* Zr6HfN7 (C2/m), neutral nitrogen-site vacancy (VN) (site 4 of 4), 28-atom supercell: PBEsol electronic density of states near the Fermi level (within about 0.4 eV) 0.328 states/eV per atom
* Rh3Er2Si (R-3m): r2SCAN electron occupation of the 5d subshell per erbium atom 2.1, occupied Er 5d band center relative to the Fermi level -2.83 eV, electron occupation of the 4d subshell per rhodium atom 8.4, occupied Rh 4d band center relative to the Fermi level -2.77 eV, electron occupation of the 3p subshell per silicon atom 2.8, occupied Si 3p band center relative to the Fermi level -3.97 eV
* TaNbGe (Fmmm), -1% uniaxial strain along [001]: HSE06 lowest zone-center optical phonon frequency (negative if imaginary) 29.36 1/cm
* CeZrMoO6 (P42nm): r²SCAN+U electron DOS effective mass 35 m0, effective conduction band density of states (300 K) 5.3e+21 cm^-3, spacing of the two lowest conduction bands in the spin channel of the CBM 0.00 eV, exchange splitting between the conduction band minima of the two spin channels 0.15 eV, effective hole mass 5.0 m0, hole density-of-states effective mass 5.9 m0
* Au3Pd2La3 (Cmcm), (110) face, thickness t = 7.7 Å: r²SCAN-L (remark: doubtful: it includes the strain energy of another functional's geometry) surface energy σ 1.1 J/m^2
* Co3ScB2 (P6/mmm): MACE-MPA-0 (machine-learned potential) lowest zone-center optical phonon frequency (negative if imaginary) 152.1 1/cm
* CuGeIrS4 (Imma), negative charge carriers (e⁻): r²SCAN + spin-orbit coupling (remark: The undoped crystal's own electrons and holes change the coefficient by 10 μV/K or more up to 10¹⁸ per cm³ at 900 K, and the second set's often at heavier doping and lower temperature too. Those values hang on the gap, and on giving electrons and holes the same relaxation time. r2SCAN usually makes a gap too narrow. HSE06 gives these bands a gap of 1.37 eV) thermoelectric power (TEP) at 900 K with doping of 1e+18 per cubic centimetre -340 uV/K, thermoelectric power (TEP) at 900 K with doping of 1e+19 per cubic centimetre -382 uV/K, thermoelectric power (TEP) at 900 K with doping of 1e+20 per cubic centimetre -210 uV/K, thermoelectric power (TEP) at 900 K with doping of 1e+21 per cubic centimetre -82 uV/K
* SiO2 (I-42d): r2SCAN high-frequency dielectric constant 2.21, lowest zone-center optical phonon frequency -51 1/cm, max. Gamma-point phonon frequency (incl. LO/TO splitting) 1273 1/cm [observed: SiO2 (phase not stated): electronic permittivity 2.37]
* In5AlAs6 (P3m1): mTASK computed Eg^dir 0.953 eV
* Ti5GeSi2 (I4/mcm): SevenNet-0 (machine-learned potential) lowest zone-center optical phonon frequency (negative if imaginary) 118.3 1/cm
* VMo2CrN4 (P-6m2): PBEsol volume per atom 9 A^3/atom
* Pd6YCa (P4/mmm), neutral yttrium antisite on the palladium site (YPd) (next to 4 Ca and 8 Pd), 32-atom simulation cell, with respect to the elemental phases: MACE-MPA-0 (machine-learned potential) formation enthalpy -0.6 eV
* Rb2Co(SeO4)2·6H2O Tutton's salt: r²SCAN+U hull distance 0.0 meV/atom, crystal density 2.87 g/cm3
* Cu2NiSbS4 (I-42m): r2SCAN unsigned on-site spin magnetic moment (Ni, w/ SOC) 0.86 Bohr magnetons
* AlAu2Ta (P6_3/mmc): r²SCAN+SOC volume per atom 17 A^3/atom
* AuSbO (Pcca): r²SCAN+rVV10 crystal density 8.51 g/cm3, energy above the lowest-energy combination of other phases 284 meV/atom, cohesive energy 3.68 eV per atom, density of states at the Fermi energy 0.11 per eV per atom
* RuCo (Pmma), T = 300 K: r2SCAN (remark: metallic, and in good metals electrons carry most of the heat; the lattice part leaves out scattering by electrons, so may be too high) lattice thermal conductivity 20 W m⁻¹ K⁻¹, isotope-pure lattice thermal conductivity (LTC) 22 W m⁻¹ K⁻¹, phonon thermal conductivity for a grain size of 100 nm 15 W m⁻¹ K⁻¹, thermal diffusivity α (lattice only) 6.2 mm²/s, constant-volume heat capacity 3.17 MJ/(m³ K), Cv-weighted anharmonic phonon linewidth as % of frequency 0.54
* FeScSi (I4/mmm): r2SCAN electron occupation of the 3d subshell per scandium atom 1.9, occupied Sc 3d band center relative to the Fermi level -1.72 eV, electron occupation of the 3d subshell per iron atom 6.7, occupied Fe 3d band center relative to the Fermi level -2.65 eV, electron occupation of the 3p subshell per silicon atom 3.3, occupied Si 3p band center relative to the Fermi level -2.92 eV
* Mg3TeSe2 (Cc), Sm on Mg's site, site 4a at 0.03 0.24 0.5, in the growth that favours it most: r²SCAN+rVV10 with HSE06 band edges (remark: further charges may be stable) formation energy with the Fermi level at midgap 0.62 eV
* PdIrSr6 (C2/m): r²SCAN+rVV10 44 component of the elastic stiffness tensor in Voigt notation 9.1 GPa, 55 component of the elastic stiffness tensor in Voigt notation 16.4 GPa, 66 component of the elastic stiffness tensor in Voigt notation 9.0 GPa, 15 component of the elastic stiffness tensor in Voigt notation -5.1 GPa, 25 component of the elastic stiffness tensor in Voigt notation 1.4 GPa, 35 component of the elastic stiffness tensor in Voigt notation -2.5 GPa
* TaZrCr2O8 (Cmmm), (110) face, top layer 2 O, then 2 Cr: r2SCAN vacuum work function 6.0 eV
* InCu4Pd5 (P4/mmm): r2SCAN average QTAIM atomic volume of Pd 16.2 Å3, average QTAIM atomic volume of Cu 11.2 Å3, average QTAIM atomic volume of In 14.7 Å3
* Cr4AlZnS8 (F-43m): r2SCAN closest Al–S contact distance 2.29 Å, closest Zn–S contact distance 2.33 Å, closest Cr–S contact distance 2.40 Å
* CrP (P6_3/mmc): r2SCAN real relative permittivity (n² − k²) at 633 nm 7.4, imaginary part of the dielectric constant at a wavelength of 633 nm 14
* Nb2Au (Fmmm): r2SCAN volume per atom 18 A^3/atom
* Zn2Hg2BeSe5 (I-4m2): PET-OMAD-S+D3(BJ) (machine-learned potential) lowest zone-center optical phonon frequency (negative if imaginary) 24.26 1/cm
* MgCd2Zn2S5 (Imm2), +0.5% biaxial strain in the (001) plane: r2SCAN lowest zone-center optical phonon frequency (negative if imaginary) 43.93 1/cm
* L12 Al3U, aluminum-site silicon (SiAl), 1 out of 24: r2SCAN (remark: not the ground state; doubtful: it includes the strain energy of another functional's geometry) substitution energy -0.1 eV
* non-crystalline Ti0.3333O0.6667, titanium-site iridium (IrTi): HSE06 (remark: this method missed its lab check; a learned potential made the glass) site-to-site standard deviation of the vertical transition level (+1 → 0) relative to the valence band maximum 0.28 eV, site-to-site standard deviation of the vertical transition level (0 → +1) relative to the valence band maximum 0.10 eV, site-to-site standard deviation of the vertical transition level (0 → -1) relative to the valence band maximum 0.27 eV, site-to-site standard deviation of the vertical transition level (-1 → 0) relative to the valence band maximum 0.17 eV, site-to-site standard deviation of the vertical transition level (-2 → -1) relative to the valence band maximum 0.37 eV, site-to-site standard deviation of the vertical transition level (-3 → -2) relative to the valence band maximum 0.24 eV
* Co4TaTi5 (P4/mmm): r2SCAN 11 component of the elastic stiffness tensor in Voigt notation 275 GPa, 12 component of the elastic stiffness tensor in Voigt notation 86.4 GPa, 13 component of the elastic stiffness tensor in Voigt notation 121 GPa, 33 component of the elastic stiffness tensor in Voigt notation 220 GPa, 44 component of the elastic stiffness tensor in Voigt notation 92.5 GPa, 66 component of the elastic stiffness tensor in Voigt notation 71.2 GPa
* Pd5Rh (P4/mmm): r²SCAN + spin-orbit coupling magnetization due to electron spin 0.45 T
* InLa7 (Fm-3m): PBEsol electronic density of states near the Fermi level (within about 0.2 eV) 1.272 states/eV per atom, Hill-averaged shear modulus GH 20.64 GPa, VRH-averaged elastic modulus E 51.71 GPa, C11 49.28 GPa, C12 27.63 GPa, C44 31.75 GPa